YMnCo4 [F-43m] by DFT (r2SCAN) => permittivity at 633 nm (ε1) -6.1, permittivity at 633 nm (ε2) 25
monoclinic Al4GaAg [P2_1/m] by DFT (r2SCAN) (remark: metallic, and in good metals electrons carry most of the heat) => bulk over shear modulus 3.12, longitudinal sound speed 5.14 km/s, transverse sound speed 2.43 km/s, mean sound speed 2.74 km/s, Debye temperature 321 K, minimum lattice thermal conductivity 0.86 W/(m K)
Ti3Ir2NiAl3 [P-62m], +3% biaxial strain in the (0001) plane by DFT (r2SCAN) => lowest optical phonon at the zone centre (negative if imaginary) 89.75 cm⁻¹
tetragonal TaMnNiO6 [P4_2nm] by r²SCAN with spin–orbit coupling => orbital moments (spins along c, Ni) 0.050 μB, orbital moments (spins along c, Mn) -0.017 μB, orbital moments (spins along c, Ta) -0.003 μB, orbital moments (spins along a, Ni) 0.037 μB, orbital moments (spins along a, Mn) -0.019 μB, orbital moments (spins along a, Ta) -0.005 μB
trigonal TiSi2C3 [P3m1] by DFT-PBEsol (remark: doubtful) => mean electron mass 0.82 electron masses
Ca3Cu2Ga7 [R-3m] by DFT (r2SCAN) => interband ε2 (3 eV) 13, interband ε2 (5 eV) 6.0
Mg14ZnSb [P-6m2] by DFT (r2SCAN) => mean Bader charge (Zn) -2.61 e, mean Bader charge (Sb) -2.75 e
Sr5Se4Te [Immm] by GW (G₀W₀@HSE06) => theoretical band gap 3.4 eV
orthorhombic Ir2Ni [Immm], (011)-oriented surface, a half layer of Ni termination above Ir by DFT (r2SCAN) => work function 5.0 eV
rhombohedral ordered Mg0.8Zn0.2S [R3m] by r²SCAN+D4 => mean electronic relative permittivity 4.068, long-wavelength refractive index (mean over directions) 2.017, birefringence (extraordinary less ordinary index) -0.024
monoclinic Mo3SSe5 [Cm], +1.5% biaxial strain in the (001) plane, other dimensions held by r²SCAN+D3(BJ) => hole mass (harmonic mean over directions) 0.886 m_e, energy relative to the unstrained cell 3.252 meV/atom, mean in-plane stress, positive in tension 1.854 GPa
C15H12N2O3 [P21] by r²SCAN+rVV10 => shear modulus 5.1 GPa, Young's modulus 13.3 GPa, Poisson ratio 0.30, density 1.40 g/cm³, hydrostatic bulk modulus 10.9 GPa, universal anisotropy index 0.38